{"formula": "Ga2FeZr3Hf3", "sg": "P-62m", "xc": "DFT-r2SCAN", "formation enthalpy [eV/atom]": -0.3}
{"formula": "Cd3FeLu4", "sg": "P4/mmm", "xc": "DFT-r2SCAN", "formation enthalpy [eV/atom]": -0.2}
{"formula": "Th2S3", "sg": "Pnma", "xc": "DFT-r2SCAN", "formation enthalpy [eV/atom]": -2.2, "experiment": "formation enthalpy -258.6 kcal/mol (298 K, solution calorimetry)"}
{"formula": "CoLaC2", "sg": "Amm2", "xc": "DFT-HSE06", "remark": "doubtful: it includes the strain energy of another functional's geometry", "formation enthalpy [eV/atom]": -0.2}
{"formula": "Li6SbAs", "sg": "P4/nmm", "case": "2 + 2 superlattice", "xc": "rMS-RPBEl", "formation enthalpy [eV/atom]": -0.7}
{"formula": "GaSiO3", "sg": "P1", "case": "no spin", "xc": "DFT-r2SCAN", "formation enthalpy [eV/atom]": -2.4}
{"formula": "ordered Ba0.5Ca0.5PAs", "sg": "P-1", "xc": "BEEF-vdW", "formation enthalpy [eV/atom]": -0.7}
{"formula": "Re2C", "sg": "P6_3/mmc", "xc": "DFT-PBEsol", "formation enthalpy [eV/atom]": -0.1}
{"formula": "Os2RuZr3B3", "sg": "Pmma", "xc": "DFT-r2SCAN", "formation enthalpy [eV/atom]": -0.7}
{"formula": "CaBi2ZrO6", "sg": "P-6m2", "xc": "DFT-PBEsol", "formation enthalpy [eV/atom]": -2.1}
{"formula": "TlLiF4", "sg": "I4_1/a", "xc": "DFT-r2SCAN", "formation enthalpy [eV/atom]": -2.4}
{"formula": "K2AgAuSeS", "sg": "Cm", "xc": "DFT-r2SCAN", "formation enthalpy [eV/atom]": -0.8}